First-principles data

| crystal | space group | case | functional | remark | result |
|---|---|---|---|---|---|
| SrGaTaO5 | C2/c | N on O's site, site 8f at 0.1 0.2 0.6 | r2SCAN with HSE06 band edges | - | transition level above valence band (+3/+2) 1.09 eV; transition level below conduction band (+3/+2) 4.13 eV; transition level above valence band (0/-1) 1.99 eV; transition level below conduction band (0/-1) 3.23 eV |
| InPd$_2$ | C2/m | - | r2SCAN | - | states at the Fermi level per eV per atom of its element (Pd 4d) 0.18; states at the Fermi level per eV per atom of its element (In 5s) 0.055; states at the Fermi level per eV per atom of its element (In 5p) 0.28 |
| Cr2Rh3 | I4/mmm | - | r2SCAN | - | colour CIELAB (L*) 85; colour CIELAB (a*) 2; colour CIELAB (b*) 3; colour CIELAB (C*) 4 |
| Sc$_2$PS | R-3m | - | r2SCAN+rVV10 | - | shear modulus 73 GPa; Young's modulus 177 GPa |
| Co$_8$O$_{16}$TeAs$_2$ | P2$_1$/c | - | r2SCAN+U | - | energy above hull 0.0 meV/atom; density 5.49 g/cm³; formation energy with spin-orbit coupling -1.373 eV/atom |
| PaPuCl5 | P21/m | - | r2SCAN+rVV10 | - | energy above hull 46 meV/atom; cohesive energy 4.70 eV/atom; density 5.97 g/cm³; formation energy with spin-orbit coupling -2.208 eV/atom |
| VNbO$_5$ | Pnma | electrons in the conduction band | HSE06 + SOC | - | highest power factor over relaxation time (300 K) 6.4 ×10¹⁰ W/(m K² s); highest power factor over relaxation time (600 K) 17 ×10¹⁰ W/(m K² s); highest power factor over relaxation time (900 K) 30 ×10¹⁰ W/(m K² s) |
| CaAg2SiSe4 | I222 | - | PBEsol | - | shear modulus (Hill average) 10.76 GPa; Young's modulus (Hill average) 29.83 GPa; Poisson's ratio (Hill average) 0.387; longitudinal speed of sound in a polycrystal 3.302 km/s; transverse speed of sound in a polycrystal 1.420 km/s; elastic Debye temperature 167.2 K |
| SnHgAg$_2$SeS$_3$ | Cm | - | r2SCAN+rVV10 | - | mean phonon frequency 150 cm-1; Debye temperature of the mean phonon frequency 289 K; widest phonon gap 50 cm-1; zero point energy 28.0 meV/atom; isochoric specific heat at 298 K 0.264 J/(g K) |
| TlAgCa2Cl6 | R3 | - | r2SCAN+rVV10 | - | hole mass (in the ab plane) 23 m_e; hole mass (along c) 24 m_e |
| Sr8Zn2In | C2/m | - | r2SCAN | - | energy of formation -0.1 eV per atom |
| LaAlO3 | - | La migration by the vacancy mechanism, rhombohedral, charge -3 | HSE06 | In 80 sites r2SCAN's value is 5.07 eV, so it may not be converged with the cell's size; r2SCAN's value in the smaller cell, where this and the later corrections are taken, differs from the larger cell's by 0.32 eV; not checked against measurements | migration barrier (one hop, over the shortest distance, 3.79 Å) 4.53 eV |
| MgMo2O5 | Cmcm | at 300 K | r2SCAN+U | - | lattice thermal conductivity within one 100 nm grain (a) 5.1 W/(m K); lattice thermal conductivity within one 100 nm grain (b) 3.7 W/(m K); lattice thermal conductivity within one 100 nm grain (c) 4.2 W/(m K) |
| Chevrel Mo$_6$LiS$_8$ | - | - | r2SCAN | - | absorption of a small sphere in water (400 to 700 nm) 10 μm²/μm³; absorption of a small sphere in water (700 to 1350 nm) 4.1 μm²/μm³ |
| Ni$_2$Sb$_2$Se$_5$ | P3m1 | - | r2SCAN+rVV10 | - | computed band gap 0.0 eV |
| Li2CoGeO4 | Pc | - | r2SCAN+U | - | mean Bader charge (Li) 0.90 e; mean Bader charge (Co) 1.33 e; mean Bader charge (Ge) 2.42 e; mean Bader charge (O) -1.39 e |
| WY$_6$O$_{12}$ | R-3 | - | r2SCAN | - | nearest neighbours (W–O) 1.94 Å; nearest neighbours (Y–O) 2.18 Å |
| Ir$_2$Mn | Cmmm | - | MACE-MPA-0 (machine-learned potential) | - | energy of formation -0.2 eV per atom |
| half-Heusler ThNiSn(110) on tetragonal RbN$_3$(101) | - | - | r2SCAN+rVV10 | - | work of separation 0.942 J/m²; shortest distance across 2.06 Å; interface dipole 0.365 eV |
| Be$_2$KCsCl$_6$ | C2/c | - | r2SCAN+rVV10 shifted to the HSE06 gap | - | refractive index at long wavelengths 1.55; electronic permittivity 2.41; refractive index at 589 nm 1.57; birefringence at long wavelengths 0.052; birefringence at 589 nm 0.055; Abbe number 54 |
| Sr3Nb4O12 | Im-3 | - | r2SCAN | - | mean Bader charge (Sr) 1.64 e; mean Bader charge (Nb) 2.70 e; mean Bader charge (O) -1.31 e |
| monoclinic Ta$_2$O$_5$(110) on X$_1$-La$_2$SiO$_5$(100) | - | - | r2SCAN+rVV10 | - | work of separation 1.48 J/m²; shortest distance across 2.04 Å; interface dipole 1.48 eV |
| GaCuSeS | I2$_1$2$_1$2$_1$ | selenium-on-sulfur antisite defect (Se$_\text{S}$), under the most favorable growth conditions for the defect | r2SCAN with HSE06 band edges | - | formation energy with Fermi level at valence band top (charge 0) 0.01 eV |
| Al$_2$O$_3$ (alumina) | Pbcn | antimony dopant on an aluminum site (Sb$_\text{Al}$), 1-in-16 replacement | r2SCAN | - | substitution energy 7.9 eV |